Calculated properties

## Nb$_{8}$As$_{3}$P$_{5}$ [No. 35], neutral P-on-As antisite defect (P$_{As}$) (site 1 of 2), 32 atoms per supercell, pure elements as reference
r²SCAN+D3(BJ) results
E$_{form}$: -0.71 eV

## Zr$_{3}$Al$_{4}$C$_{6}$ (zirconium aluminum carbide) [No. 166]
r²SCAN + spin-orbit coupling results
remark: The undoped crystal's own electrons and holes change the coefficient by 10 μV/K or more up to 10²¹ per cm³ at 300 K, up to 10²¹ at 600 K and up to 10²¹ at 900 K, and the second set's often at heavier doping and lower temperature too. Those values hang on the overlap, and on giving electrons and holes the same relaxation time. r2SCAN can close a real gap. HSE06 gives these bands no gap
thermopower S (undoped, a direction, 300 K): 2 μV/K
thermopower S (undoped, a direction, 900 K): 4 μV/K
thermoelectric power of the undoped crystal parallel to the c axis at room temperature: 4 μV/K

## Cu$_{2}$Al$_{2}$TeS$_{3}$ [No. 5], H at an interstitial site (H$_{i}$), in the growth regime where the defect forms most readily
r²SCAN with HSE06 band edges results
ΔH$_{f}$ (E$_{F}$ = E$_{VBM}$ + E$_{g}$/2): 1.73 eV

## BeAu$_{2}$I$_{3}$Br [No. 8]
r²SCAN results
remark: without LO-TO splitting
highest-frequency Γ mode without LO–TO splitting: 563 cm^-1